First-principles data

- Sr3Sn4Se7 (Imm2): r2SCAN+rVV10 unit cell volume (28 atoms) 805.3 Å³
- tetragonal NiTa (P4/nmm, #129): LDA unit cell volume (4 atoms) 55.08 Å³, volume per atom 13.77 Å³
- In2Al2As3Sb (Pmm2): PET-MAD-S 1.6 (machine-learned potential) unit cell volume 216.5 Å³, number of formula units Z 1
- Cs2Zn3S4 (Ibam): PBEsol unit cell volume (Z = 4) 890.6 Å³
- Mo4Co3Ni3 (P3m1): MACE-MPA-0 (machine-learned potential) unit cell volume 130.0 Å³, number of formula units Z 1
- orthorhombic In8Ag3La3 (Immm, #71): r2SCAN unit cell volume 701.1 Å³, number of formula units Z 2
- monoclinic Ru2FeCuO6 (C2/m, #12): r2SCAN+U unit cell volume (Z = 12) 1315 Å³
- cubic Mn3BeO4 (P-43m, #215): r2SCAN+U unit cell volume 89.84 Å³, number of atoms in the cell 8
- tetragonal In4P3Sb (I-42m, #121): GFN1-xTB (tight binding) unit cell volume (16 atoms) 450.1 Å³, volume per atom 28.13 Å³
- TiPtCu2 (Pm): r2SCAN unit cell volume 215.8 Å³, number of formula units Z 4, volume per atom 13.49 Å³
- stannite-type InZn2CuS4: r2SCAN+rVV10 unit cell volume 321.9 Å³, number of atoms in the cell 16
- trigonal IrFeSrO6 (P312, #149): r2SCAN unit cell volume (9 atoms) 118.1 Å³
- trigonal MoWB (P3m1, #156): LDA unit cell volume 37.26 Å³, number of formula units Z 1
- tetragonal ZnSr2O2Cl2 (I4/mmm, #139): r2SCAN unit cell volume (14 atoms) 252.6 Å³
- rhombohedral InScGa2O6 (R3, #146): r2SCAN unit cell volume (hexagonal axes, Z = 3) 326.5 Å³
- B19 PdTi: vdW-DF-cx unit cell volume (4 atoms) 60.60 Å³
- Ba5Nb2Pd4 (P4/mmm): PBEsol unit cell volume 363.2 Å³, number of atoms in the cell 11, volume per atom 33.02 Å³
- tetragonal GaCrY2C (P4/mmm, #123): r2SCAN unit cell volume (Z = 1) 96.35 Å³, volume per atom 19.27 Å³
- cubic GaY3O (Pm-3m, #221): HSE06 unit cell volume (Z = 1) 102.8 Å³, volume per atom 20.56 Å³
- orthorhombic CoFeTb2Si2 (Pmn21, #31): r2SCAN unit cell volume 208.3 Å³, number of atoms in the cell 12, volume per atom 17.36 Å³
- trigonal Zn3CdSe4 (P3m1, #156): Stillinger-Weber (force field) unit cell volume 191.4 Å³, number of formula units Z 1
- monoclinic BeP2O4F4 (C2, #5): PBE0 unit cell volume (Z = 2) 372.9 Å³
- cubic CuCoY2 (Fm-3m, #225): PBE unit cell volume (Z = 4) 317.8 Å³
- cubic NiCs2Br6 (Fm-3m, #225): r2SCAN+rVV10 unit cell volume 1145 Å³, number of atoms in the cell 36
- Ti2Mn4Al3 (P-3m1): r2SCAN unit cell volume (9 atoms) 127.8 Å³
- tetragonal Li3NaTe2 (P-4m2, #115): r2SCAN unit cell volume 151.8 Å³, number of formula units Z 1
- monoclinic TaGaCaO5 (C2/c, #15): r2SCAN unit cell volume 414.7 Å³, number of atoms in the cell 32, volume per atom 12.96 Å³
- rhombohedral Mg3RbCs2H9 (R-3m, #166): r2SCAN unit cell volume (hexagonal axes) 725.8 Å³, number of formula units Z 3
- rhombohedral Bi4S3 (R-3m, #166): rev-vdW-DF2 unit cell volume (hexagonal axes) 1197 Å³, number of atoms in the cell 42
- orthorhombic SnGeO2 (Pmn21, #31): r2SCAN+rVV10 unit cell volume (8 atoms) 140.2 Å³
- TmCu2In (Fm-3m): r2SCAN unit cell volume 277.0 Å³, number of atoms in the cell 16
- orthorhombic Ga8S8Te3Se (Pmm2, #25): PET-OMat-S (machine-learned potential) unit cell volume 534.5 Å³, number of formula units Z 1